Computed values

Mg₂IrZn₂ (C2/c, monoclinic) was studied in r2SCAN, where its Drude plasma energy ħΩ_p equals 4.23 eV, its √⟨v_F²⟩ equals 5.37 ×10⁵ m/s, its λ × ρ_0 equals 16.2 ×10⁻¹⁶ Ω m², its lowest plasma frequency ω_p equals 3.19 eV, its ħω_p (max) equals 4.73 eV and its electrical resistivity times electron mean free path (ρ·λ) for transport along the best axis equals 13.4 ×10⁻¹⁶ Ω m².

Within PBEsol, the (100) surface of In2SeS (P2/m) (9.3 Å film) is found to have an electron work function of 5.0 eV.

Sr₄CoRuO₈ (Cmmm, orthorhombic) was studied in r2SCAN+U, where its formation energy relative to the convex hull equals 0.0 meV per atom and its mass per unit volume equals 5.53 g cm⁻³.

Within r2SCAN, CuSc₂SeS₃ (R-3m, rhombohedral) is found to have a V_zz at the Cu nucleus of 1.99 ×10²¹ V/m², an asymmetry parameter η of the Cu EFG tensor of 0.00, a modulus of the copper nuclear quadrupole coupling e²Qq/h of 10.6 MHz, a highest pure quadrupole resonance frequency of copper of 5.30 MHz, a V_zz at the Se nucleus of 8.66 ×10²¹ V/m² and an asymmetry parameter η of the Se EFG tensor of 0.00.

Rh₂In₂Sn (P-3m1, trigonal) (+3% biaxial strain parallel to (0001)) was studied in SevenNet-l3i5 (machine-learned potential), where its lowest optical phonon frequency at Γ (imaginary shown as negative) equals 64.54 cm^-1.

Within HSE06, CuAl₂Ga₃O₈ (R3m, rhombohedral) is found to have a Debye temperature from elastic wave velocities of 608.0 K.

Mg₅Pd (P-62m, hexagonal) was studied in r2SCAN, where its CIELAB lightness equals 91, its color coordinate a* equals -1, its yellowness (b*) equals 0.00 and its CIELAB chroma equals 1.

Ag3PSe4 (I-42m) was studied in HSE06+SOC, where its undoped electrical conductivity over relaxation time at 900 K equals 0.0039 ×10¹⁸ per Ω m s.

Within MACE-MPA-0 (machine-learned potential), neutral antisite selenium on the cobalt sublattice (Se(Co)) in Co₄PdSe₈ (I-4m2, tetragonal) (26-atom simulation cell, with respect to the elemental phases) is found to have a formation energy of 1.3 eV.

CoRh₂Zn (P4/mmm, tetragonal) was studied in r2SCAN, where its average interband ε₂ between 800 and 2500 nm equals 37.

SiSe₂ (I-42d, tetragonal) was studied in r2SCAN and r2SCAN+rVV10 (remark: signs depend on the cell's orientation), where its r41 equals -3.51 pm/V and its r63 equals -3.11 pm/V.

BaMg2O3 (Immm) was studied in r2SCAN, where its maximum phonon frequency equals 629 cm^-1, its highest Γ-point LO phonon wavenumber equals 629 cm^-1, its DOS-weighted average phonon frequency ω_av equals 324 cm^-1, its first-moment Debye temperature equals 622 K, its width of the largest phonon bandgap equals 0 cm^-1 and its zero-point vibrational energy (ZPVE) equals 60.3 meV per atom.